## RbPaTe3 (#194)
r2SCAN+rVV10 results
cell volume (Z = 2): 410.2 Å³

## Si5Br12 (R3)
r2SCAN+D4 results
cell volume (hexagonal axes, 51 atoms): 1628 Å³

## SnWO4 (I41md)
DFT (PBEsol) results
cell volume: 297.6 Å³
number of atoms in the cell: 24

## CsPbCO3F (P-6m2)
hybrid DFT (HSE06) results
cell volume (Z = 1): 128.3 Å³
volume per atom: 18.33 Å³

## RbAuC2 (#131)
AM05 results
cell volume: 223.7 Å³
number of formula units Z: 2

## Mg4Te3S (#215)
vdW-DF3-opt2 results
cell volume (8 atoms): 245.2 Å³

## MnPt2Cu (#123)
DFT (r2SCAN) results
cell volume (4 atoms): 56.44 Å³

## AuCl (#139)
DFT (LDA) results
cell volume: 157.7 Å³
number of formula units Z: 4